Calculated properties

hybrid DFT (HSE06) predicts that LaTlSTe in R3m has a unit cell volume (hexagonal axes) of 407.6 Å³ and a number of formula units Z of 3. DFT (r2SCAN) gives Rb4AuF5 in R-3m a unit cell volume (hexagonal axes) of 696.9 Å³ and a number of atoms in the cell of 30. vdW-DF3-opt2 gives A15 Mo₃Al a unit cell volume (8 atoms) of 120.7 Å³. DFT (r2SCAN) predicts that titanium silicide (Ti₃Si) in Pmmn has a unit cell volume of 123.5 Å³ and a number of formula units Z of 2. DFT (PBE) gives rock-salt magnesium monoxide a unit cell volume of 76.96 Å³ and a number of atoms in the cell of 8. SCAN predicts that Mg₂NiCu intermetallic in Fm3̄m has a unit cell volume (16 atoms) of 227.3 Å³ and a volume per atom of 14.21 Å³. DFT (r2SCAN) predicts that L12 Cu3Au in Pm-3m has a unit cell volume of 52.08 Å³, a number of formula units Z of 1 and a volume per atom of 13.02 Å³. r2SCANh predicts that BaSrMgTeO₆ in F4̄3m has a unit cell volume (40 atoms) of 514.4 Å³.